Calculated properties

crystal, space group, system, theory, result
trigonal Ti5Te6 (titanium telluride), "P-3m1, No. 164", -, r2SCAN+rVV10, volume 23.8 Å³ per atom
(01-1)-oriented triclinic AgBiP2S6 surface, "P-1, No. 2", "top layer S, then S and 2 S", r2SCAN+rVV10, tensile surface stress averaged over directions 0.0 N/m